Simulation summary

Crystal, Symmetry, Functional, Result
hcp Ru, P63/mmc, r²SCAN, cell volume (2 atoms) 27.10 Å³; volume per atom 13.55 Å³
NbWO4, I41md, r²SCAN, volume of the unit cell 274.4 Å³; number of formula units Z 4